First-principles data

Compound	Symmetry	Method	Result
tetragonal Ti10FeSb5	I422, #97	DFT-PBE	conventional cell volume 577.0 Å³; number of formula units Z 2
hexagonal LiSiB	P-6m2, #187	DFT-r2SCAN	volume of the unit cell (6 atoms) 63.24 Å³
orthorhombic FeCo9	Amm2, #38	PET-OMat-S (machine-learned potential)	unit cell volume (Z = 2) 215.2 Å³; volume per atom 10.76 Å³
Ag4AuGa3(SO4)8	C2/m	DFT-r2SCAN	unit cell volume 1212 Å³; number of atoms in the cell 96
orthorhombic InGaAlP3	Imm2, #44	DFT (LDA)	unit-cell volume 260.1 Å³; number of atoms in the cell 12
Rh3Zn2Bi	P-3m1	DFT-r2SCAN	cell volume (Z = 1) 91.88 Å³
AgSiP	R3m	r²SCAN+rVV10	cell volume (hexagonal axes, 9 atoms) 183.6 Å³
rhombohedral CsYTeSe	R3m, #160	DFT-PBEsol	volume of the unit cell (hexagonal axes, Z = 3) 413.0 Å³